Compound & Symmetry & Theory & Vibrational free energy (50 K) [meV/atom] & Vibrational free energy (100 K) [meV/atom] & Vibrational free energy (200 K) [meV/atom] & Vibrational free energy (298 K) [meV/atom] & Vibrational free energy (600 K) [meV/atom] & Vibrational free energy (1000 K) [meV/atom] \\
\hline
Cd3TeS2 & Fdd2 & r2SCAN+rVV10 & 26 & 19 & -6 & -43 & -198 & -463 \\